Simulation summary

GeIn (No. 11) was studied in the learned potential PET-MAD, at its own relaxed structure and not DFT's, where its MLIP-relaxed volume equals 25.07 Å³/atom, its MLIP formation energy (MLIP-relaxed structures) equals 0.020 eV atom⁻¹ and its machine-learned force field energy above the hull of competing phases at MLFF-optimised geometries equals 20 meV per atom.